Compound  Space group  Functional  Remark  K/G  Longitudinal wave velocity [km s⁻¹]  Shear sound velocity [km s⁻¹]  Mean sound speed [km s⁻¹]  Characteristic Debye temperature Θ [K]  Minimum lattice thermal conductivity κ_min [W/(m·K)]
YIr2P  I41/amd  r2SCAN meta-GGA  metallic, and in good metals electrons carry most of the heat  2.53  5.00  2.54  2.85  329  0.84
IrMg2  Cmcm, orthorhombic  r2SCAN meta-GGA  metallic, and in good metals electrons carry most of the heat  2.00  4.68  2.56  2.86  337  0.86
ZnMg2O3  Cmc2_1, orthorhombic  r2SCAN meta-GGA  -  2.79  7.18  3.53  3.97  519  1.5
Al2Mo  Cmcm, orthorhombic  r2SCAN meta-GGA  metallic, and in good metals electrons carry most of the heat  1.45  7.39  4.43  4.90  592  1.5
ZrMg3Sc2  P4/mmm, tetragonal  r2SCAN meta-GGA  metallic, and in good metals electrons carry most of the heat  1.75  5.78  3.29  3.65  384  0.86
InS  R3m, rhombohedral  r²SCAN+rVV10  -  1.77  3.44  1.95  2.17  217  0.46
CuLaOSe  P4/nmm, tetragonal  r2SCAN meta-GGA  -  2.47  4.32  2.21  2.48  281  0.71
Bi2NiBa  Cmcm, orthorhombic  r²SCAN+rVV10  metallic, and in good metals electrons carry most of the heat  2.27  3.12  1.64  1.84  180  0.38
Ru4Ga3Al  Pmmm  r2SCAN meta-GGA  metallic, and in good metals electrons carry most of the heat  2.09  6.11  3.30  3.69  462  1.3
IrRh3Y4  P4/mmm, tetragonal  r2SCAN meta-GGA  metallic, and in good metals electrons carry most of the heat  3.24  4.39  2.05  2.31  254  0.64
CaCoGe2  Cmcm  r2SCAN meta-GGA  metallic, and in good metals electrons carry most of the heat  1.77  4.89  2.77  3.08  353  0.86
SnNi2Tm6  Immm, orthorhombic  r2SCAN meta-GGA  metallic, and in good metals electrons carry most of the heat  2.18  3.34  1.78  1.99  205  0.46
Al5Hf3  Pmmm, orthorhombic  r2SCAN meta-GGA  metallic, and in good metals electrons carry most of the heat  1.40  5.33  3.23  3.57  406  0.96
In3Ir2Zr2Hf  Amm2, orthorhombic  r2SCAN meta-GGA  metallic, and in good metals electrons carry most of the heat  2.25  4.41  2.33  2.61  286  0.69
CrThO10I2  P2_12_12_1, orthorhombic  r2SCAN meta-GGA  -  2.05  3.42  1.86  2.08  251  0.65
InAgZr4  Cmmm, orthorhombic  r2SCAN meta-GGA  metallic, and in good metals electrons carry most of the heat  3.19  4.22  1.98  2.23  238  0.58